Compound, Space group, Case, Method, Remark, Result
SnRhSr4, No. 15, 119Sn Mössbauer spectrum, r2SCAN, -, isomer shift against CaSnO3 or SnO2 (Sn) 1.96 mm/s; quadrupole splitting (Sn) -1.20 mm/s; field gradient Vzz (Sn) 14.4 ×10²¹ V/m²; field gradient's asymmetry (Sn) 0.16
CrTaF6, Fm-3m, -, r2SCAN+U, -, "sizes of spin moments (with spin-orbit coupling, Cr) 3.92 μB"
WC-type NbN, P-6m2, "-3% uniaxial strain along [11-20], other dimensions held", r2SCAN, -, mean distance to the nearest neighbour 2.204 Å; shortest distance from Nb to its first shell of neighbours 2.204 Å; longest distance from Nb to its first shell of neighbours 2.226 Å
Cr3Mo3Si2, No. 155, -, r2SCAN, -, unscreened plasma energy of free electrons 4.63 eV; least unscreened plasma energy over polarisations 4.55 eV; lowest plasmon 22.20 eV; sunlight absorbed by an opaque piece 38 %; daylight through a 10 nm film 12 %; width of hyperbolic range 0.00 eV
Hf2N2Se, P-3m1, -, r2SCAN, -, formation energy -1.88 eV/atom
IrCr2O6(2 1 0) surface, No. 136, -, r2SCAN, -, surface energy 1.63 J/m2
a-Ge11S8Se81, -, -, r2SCAN with HSE06's shift, a learned potential made the glass, refractive index at 1550 nm 2.486
RuGaLi4O6, No. 5, -, r2SCAN, -, energy above hull 12 meV/atom; cohesive energy 4.64 eV/atom; density 4.61 g/cm³